## tetragonal LiSr2AgO4 in #123, -3% uniaxial strain along [001]
HSE06 results
cell parameter a: 5.720 Å
lattice parameter c: 3.298 Å
theoretical density: 5.449 g/cm^3
⟨dNN⟩: 2.155 Å
shortest Li–neighbor distance in the first coordination shell: 2.050 Å
maximum distance from Li to its first-shell neighbors: 2.050 Å

## cubic Ti3V3N in #227
r2SCAN results
bare plasma frequency ωpl: 1.98 eV
√⟨v_F²⟩: 1.40 ×10⁵ m/s
figure of merit ρ0λ: 19.1 ×10⁻¹⁶ Ω m²